Simulation summary

crystal & symmetry & system & method & result \\
\hline
orthorhombic CaSn$_{2}$O$_{3}$ & #62 & temperature: 300 K & r2SCAN+rVV10 & lattice thermal conductivity along the a axis 10 W/(m K); LTC along the b-axis 2.5 W/(m K); lattice thermal conductivity along [001] 5.5 W/(m K) \\
AgAl5Te8 & P-42m & at 300 K & r2SCAN+rVV10 & phonon thermal conductivity (κ$_{ph}$) 2.7 W/(m K); isotopically pure κ$_{ph}$ 2.8 W/(m K); lattice thermal conductivity including grain-boundary scattering (100 nm grains) 1.8 W/(m K); phonon thermal diffusivity 2.2 mm²/s; volumetric heat capacity at constant volume 1.24 MJ/(m³ K); anharmonic phonon line width in % of frequency (heat-capacity-weighted average) 1.1 \\
tetragonal AgIn$_{3}$P$_{2}$Te$_{2}$ & #115 & temperature: 300 K & r2SCAN+rVV10 & lattice thermal conductivity along the a axis 2.4 W/(m K); LTC along the b-axis 2.4 W/(m K); lattice thermal conductivity along [001] 0.95 W/(m K) \\
RbLaMo2O8 & P4/nnc & at 300 K & r2SCAN & lattice thermal conductivity along the a axis 1.7 W/(m K); LTC along the b-axis 1.7 W/(m K); lattice thermal conductivity along [001] 2.1 W/(m K) \\
ZnFeP2O7 & P-1 & at 600 K & r2SCAN+U & phonon thermal conductivity (κ$_{ph}$) 1.6 W/(m K); isotopically pure κ$_{ph}$ 1.6 W/(m K); lattice thermal conductivity including grain-boundary scattering (100 nm grains) 1.6 W/(m K); phonon thermal diffusivity 0.51 mm²/s; volumetric heat capacity at constant volume 3.23 MJ/(m³ K); anharmonic phonon line width in % of frequency (heat-capacity-weighted average) 6.6 \\
monoclinic SbAsP$_{2}$ & #8 & temperature: 600 K & r2SCAN+rVV10 & phonon thermal conductivity (κ$_{ph}$) 4.7 W/(m K); isotopically pure κ$_{ph}$ 4.7 W/(m K); lattice thermal conductivity including grain-boundary scattering (100 nm grains) 3.4 W/(m K); phonon thermal diffusivity 2.7 mm²/s; volumetric heat capacity at constant volume 1.73 MJ/(m³ K); anharmonic phonon line width in % of frequency (heat-capacity-weighted average) 1.9 \\
rhombohedral CdInPSe & #160 & temperature: 300 K & r2SCAN+rVV10 & phonon thermal conductivity (κ$_{ph}$) 9.7 W/(m K); isotopically pure κ$_{ph}$ 9.8 W/(m K); lattice thermal conductivity including grain-boundary scattering (100 nm grains) 4.4 W/(m K); phonon thermal diffusivity 6.7 mm²/s; volumetric heat capacity at constant volume 1.44 MJ/(m³ K); anharmonic phonon line width in % of frequency (heat-capacity-weighted average) 1.5 \\
InAlSb2 & I-42d & at 600 K & r2SCAN+rVV10 & lattice thermal conductivity along the a axis 6.5 W/(m K); LTC along the b-axis 6.5 W/(m K); lattice thermal conductivity along [001] 5.9 W/(m K) \\
monoclinic CeHo$_{3}$S$_{6}$ & #11 & temperature: 300 K & r2SCAN & phonon thermal conductivity (κ$_{ph}$) 3.4 W/(m K); isotopically pure κ$_{ph}$ 3.4 W/(m K); lattice thermal conductivity including grain-boundary scattering (100 nm grains) 2.3 W/(m K); phonon thermal diffusivity 2.1 mm²/s; volumetric heat capacity at constant volume 1.64 MJ/(m³ K); anharmonic phonon line width in % of frequency (heat-capacity-weighted average) 1.7 \\
orthorhombic ZnScInS$_{4}$ & #74 & temperature: 300 K & r2SCAN & lattice thermal conductivity along the a axis 5.9 W/(m K); LTC along the b-axis 5.1 W/(m K); lattice thermal conductivity along [001] 5.3 W/(m K) \\
rhombohedral LaCu$_{3}$S$_{3}$ & #148 & temperature: 300 K & r2SCAN & lattice thermal conductivity along the a axis 1.5 W/(m K); LTC along the b-axis 1.5 W/(m K); lattice thermal conductivity along [001] 1.2 W/(m K) \\
wolframite-type ScNbO4 & P2/c & at 600 K & r2SCAN & lattice thermal conductivity along the a axis 4.6 W/(m K); LTC along the b-axis 3.1 W/(m K); lattice thermal conductivity along [001] 5.4 W/(m K) \\